Simulation summary

rhombohedral LaGaB$_{2}$O$_{6}$ in R$\bar{3}$, No. 148, keeping the YGaB$_{2}$O$_{6}$ lattice by HSE06+BSE (remark: doubtful) -> binding energy E$_{bind}$ of the lowest momentum-direct exciton 1.278 eV, lowest bright exciton energy 6.650 eV, n$_{BSE}$(589 nm) 1.876
tetragonal FrLiCdS$_{2}$ in I$\bar{4}$m2, No. 119 by r²SCAN+rVV10 -> electric field gradient V$_{zz}$ at Cd 4.25 ×10²¹ V/m², cadmium electric field gradient (EFG) asymmetry parameter 0.00, electric field gradient V$_{zz}$ at S 6.26 ×10²¹ V/m², sulfur electric field gradient (EFG) asymmetry parameter 0.88, S quadrupolar coupling magnitude 10.5 MHz, highest S NQR frequency 5.89 MHz
trigonal Cd$_{6}$Te$_{5}$S(11$\bar{2}$0) surface in P31m, No. 157 by r²SCAN+rVV10 -> E$_{surf}$ 0.35 J m-2
TlPrMo2O8 in Pbcn by r2SCAN meta-GGA (remark: 4f levels left out) -> energy above the convex hull 0.0 meV atom⁻¹, density ρ 5.49 g cm⁻³, SOC-corrected formation energy -2.403 eV atom⁻¹
Si$_{36.36}$N$_{18.18}$O$_{45.45}$ glass (at.%), substitutional Y impurity at the Si site by HSE06 hybrid DFT (remark: this method missed its lab check in oxides; a learned potential made the glass; HSE06 spreads holes too much in silica; only 3 of 6 sites gave a value) -> σ[ε$_{vert}$(-1→0) − E$_{VBM}$] over sites 0.23 eV
RbTl2Al3F12 in R-3m by r2SCAN meta-GGA -> average Rb Bader charge 0.91 e, average Tl Bader charge 0.91 e, average Al Bader charge 2.64 e, average F Bader charge -0.89 e
orthorhombic PtSnTe(010) surface in Pca2$_{1}$, No. 29 by r²SCAN+rVV10 -> E$_{surf}$ 0.74 J m-2
orthorhombic TaFe$_{2}$B$_{4}$ in Immm, No. 71 by r2SCAN meta-GGA -> bulk modulus 252 GPa
trigonal NiHfTe$_{4}$ in P$\bar{3}$m1, No. 164 by r²SCAN+rVV10 -> formation energy per atom -0.58 eV atom⁻¹
tetragonal ZrTiPt$_{6}$ in P4/mmm, No. 123 by r2SCAN meta-GGA -> unscreened free-carrier plasma energy ħω_p 2.09 eV, lowest of the three principal unscreened plasma energies 2.03 eV, lowest plasmon energy 12.35 eV, absorptance averaged over the solar spectrum in the opaque limit 42 %, VLT (10 nm film) 9 %, width of the photon-energy range with hyperbolic dispersion 0.00 eV
tetragonal ZnF$_{2}$(110)/rhombohedral SrCN$_{2}$(01$\bar{1}$2) heterojunction, coincidence cell 2 by r²SCAN+rVV10 with HSE06 band edges -> valence band discontinuity ΔE$_{v}$ (positive if higher in ZnF$_{2}$) -3.68 eV, conduction band discontinuity ΔE$_{c}$ (positive if higher in ZnF$_{2}$) -1.94 eV
antiperovskite Ca$_{3}$SnO in Pm$\bar{3}$m, No. 221 by r2SCAN meta-GGA -> elastic stiffness constant C$_{11}$ 122 GPa, elastic stiffness constant C$_{12}$ 29.7 GPa, elastic stiffness constant C$_{44}$ 55.9 GPa
La3Sn4 in Cmcm by r²SCAN+rVV10 -> net spin moment 0.00 μB/atom
orthorhombic Zr$_{5}$Ge$_{2}$As$_{2}$ in Cmce, No. 64 by r2SCAN meta-GGA -> 400–700 nm absorption cross section per volume of a sphere in water in the small-particle limit 15 μm²/μm³, 700–1350 nm absorption cross section per volume of a sphere in water in the small-particle limit 6.0 μm²/μm³
HgGa4As4Se in R3m, +1.2% uniaxial strain along [1-100] by PET-MAD-S 1.6+D3(BJ) (machine-learned potential) -> mean atomic volume 23.7 A^3/atom
orthorhombic NaNpO$_{2}$(CO$_{3}$) in Pmn2$_{1}$, No. 31 by HSE06 hybrid DFT -> calculated direct gap E$_{g}$^dir 3.98 eV
monoclinic Cs$_{3}$Sc$_{2}$ThTe$_{6}$ in C2/m, No. 12 by r²SCAN+rVV10 -> electric field gradient V$_{zz}$ at Sc -0.39 ×10²¹ V/m², scandium electric field gradient (EFG) asymmetry parameter 0.25, Sc quadrupolar coupling magnitude 2.09 MHz, highest Sc NQR frequency 0.445 MHz, electric field gradient V$_{zz}$ at Th 3.90 ×10²¹ V/m², thorium electric field gradient (EFG) asymmetry parameter 0.27
Nd5Te6 in C2/m by r2SCAN meta-GGA -> formation energy per atom -1.74 eV atom⁻¹
hexagonal Ta$_{4}$AuC$_{2}$P in P$\bar{6}$m2, No. 187 by DFT (PBEsol) -> lowest zone-centre optic mode frequency (negative when imaginary) 72.34 1/cm, phonon-limited basal-plane resistivity at 300 K 24.34 μΩ-cm, c-axis electron-phonon resistivity at 300 K 42.49 μΩ-cm, λ$_{ep}$ 0.428, average distance an electron travels between collisions at 300 K 5.803 nm
triclinic Zn$_{4}$As$_{3}$P$_{5}$ in P1, No. 1, keeping the Cd$_{4}$As$_{3}$P$_{5}$ lattice by DFT-LDA -> calculated E$_{g}$ (direct) 1.171 eV
rhombohedral Ag$_{8}$BiSe$_{6}$ in R$\bar{3}$, No. 148 by r2SCAN meta-GGA -> shortest Ag–Se distance 2.63 Å, shortest Bi–Se distance 2.96 Å
Zn2InF8 in P-1 by r²SCAN + SOC -> m$_{L}$(Zn) with the spin axis along [−0.62 1 0.27] 0.008 Bohr magnetons, m$_{L}$(Zn) with the spin axis along [1 0.05 0.53] 0.008 Bohr magnetons
rock-salt TbSb(100) surface, TbSb-terminated, with TbSb beneath by r²SCAN+rVV10 -> E$_{surf}$ 0.77 J m-2
tetragonal Mn$_{2}$P in I4/mcm, No. 140, sheared by +3.6% between the [001] and [110] axes by DFT (PBEsol) -> density of states within about 0.2 eV of the Fermi energy 1.203 states/eV per atom, total energy per atom referenced to zero strain 4.379 meV atom⁻¹, shear stress 3.630 GPa